Calculated properties

Sr4OCl6 (space group P63mc), (10-10) surface, ending in Cl over 2 Cl, from the bulk band edges; r2SCAN+rVV10; CBM depth below vacuum: 1.37 eV
MgCd2S2Te(11-20) surface (space group P3m1, no. 156), 8.5 Å slab; PBEsol+D3; CBM depth below vacuum: 3.71 eV
rucklidgeite (PbBi2Te4), (0001) surface, Te-terminated, with Bi beneath, from the bulk band edges; r2SCAN+rVV10; CBM depth below vacuum: 4.35 eV
AgAuF4 (space group I4/mcm), (112) surface, ending in F over 2 F, from the bulk band edges; DFT-HSE06; CBM depth below vacuum: 5.80 eV